DFT results

When orthorhombic Cr2Cu5Ga3 in Pmm2 is calculated with r2SCAN, the volume of the conventional unit cell (Z = 4) is 517.6 Å³. We ran r²SCAN+rVV10 on orthorhombic KHCl2 in Pnnm and found that its volume of the conventional unit cell (8 atoms) is 217.4 Å³ and its volume per atom is 27.17 Å³. When CsRb2TaS2Se2 in Fmm2 is calculated with LDA, the volume of the conventional unit cell is 1038 Å³ and the number of atoms in the cell is 32. When orthorhombic PHF2 in P212121 is calculated with PET-MAD-S 1.6+D3(BJ) (machine-learned potential), the volume of the conventional unit cell (16 atoms) is 210.4 Å³ and the volume per atom is 13.15 Å³. We ran rVV10 on orthorhombic PbFeO(BO3) in Pnma and found that its volume of the conventional unit cell is 349.2 Å³, its number of atoms in the cell is 28 and its volume per atom is 12.47 Å³. When diopside (CaMgSi2O6) in C2/c is calculated with SevenNet-l3i5 (machine-learned potential), the volume of the conventional unit cell is 456.3 Å³ and the number of atoms in the cell is 40. When tetragonal HfTi2Fe in P4/mmm is calculated with PET-OMat-S (machine-learned potential), the volume of the conventional unit cell (Z = 1) is 64.66 Å³ and the volume per atom is 16.17 Å³. We ran MACE-MPA-0 (machine-learned potential) on hexagonal Y2SSe2 in P-6m2 and found that its volume of the conventional unit cell (5 atoms) is 151.9 Å³ and its volume per atom is 30.37 Å³. We ran AM05 on trigonal SnSi5 in P-3m1 and found that its volume of the conventional unit cell is 263.3 Å³ and its number of atoms in the cell is 12. We ran r2SCAN on CaNi2Ga5 in Immm and found that its volume of the conventional unit cell is 262.6 Å³ and its number of formula units Z is 2. We ran PBEsol on monoclinic HfNb2TiC4 in C2/m and found that its volume of the conventional unit cell (16 atoms) is 176.6 Å³. We ran PBEsol on Ge and found that its volume of the conventional unit cell (8 atoms) is 182.9 Å³.